DFT results

A15 Ti3Ir [Pm-3n] by DFT (r2SCAN) -> volume of the unit cell (8 atoms) 124.7 Å³
MnBeB3 [Cm] by DFT (r2SCAN) -> unit cell volume 75.90 Å³, number of formula units Z 2
Ru2HfIn [Fm-3m] by DFT (r2SCAN) -> volume of the conventional unit cell (16 atoms) 264.3 Å³, volume per atom 16.52 Å³
Pd3Si4Br22 [P-1] by r2SCAN+rVV10 -> unit cell volume 949.5 Å³, number of formula units Z 1
Ti3ZnC2 MAX phase by DFT (r2SCAN) -> unit cell volume (12 atoms) 150.7 Å³
Ti3Tl2B4 [R-3m] by DFT (r2SCAN) -> cell volume V (hexagonal axes) 346.4 Å³, number of formula units Z 3, volume per atom 12.83 Å³
C2F6Se [P2_1/m] by HSE06+D3 (remark: doubtful: two programs disagree under rev-vdW-DF2) -> cell volume V 269.8 Å³, number of atoms in the cell 18, volume per atom 14.99 Å³
HgBiAs [P3m1] by r2SCAN+rVV10 -> cell volume V 82.17 Å³, number of formula units Z 1
H2AlCl5 [P1] by r2SCAN+D3(BJ) -> volume of the conventional unit cell 184.6 Å³, number of atoms in the cell 8, volume per atom 23.08 Å³
Co2P2O7 [C2/m] by DFT-PBEsol -> cell volume (Z = 2) 233.8 Å³
Cs4MgS3 [P2_1] by r2SCAN+rVV10 -> unit-cell volume (16 atoms) 550.6 Å³, volume per atom 34.41 Å³
InAl8 [I4/mmm] by DFT-PBEsol -> conventional cell volume (Z = 2) 310.5 Å³, volume per atom 17.25 Å³
Tl2CO3 [C2/m] by r2SCAN+rVV10 -> unit cell volume 409.7 Å³, number of atoms in the cell 24
TlMoO4 [I4_1/a] by HSEsol -> unit cell volume 322.3 Å³, number of atoms in the cell 24
Ta3Ni [Pm-3n] by SevenNet-l3i5 (machine-learned potential) -> cell volume V 133.7 Å³, number of atoms in the cell 8, volume per atom 16.71 Å³
BaBe2(PO4)2 [P2_1/c] by DFT (r2SCAN) -> unit cell volume 646.4 Å³, number of atoms in the cell 52